Hg4Mg2STe5 in No. 156 / DFT (LDA) / conventional cell volume 382.5 Å³ / number of formula units Z 1 / volume per atom 31.88 Å³
ordered Al0.25Ga0.75Sb in No. 215 / PBE+D3(BJ) / cell volume (8 atoms) 231.0 Å³
NbScP in No. 62 / DFT-PBEsol / cell volume 199.1 Å³ / number of formula units Z 4
V2O2ClBr in Pmm2 / PBE+D3(BJ) / volume of the unit cell 101.5 Å³ / number of atoms in the cell 6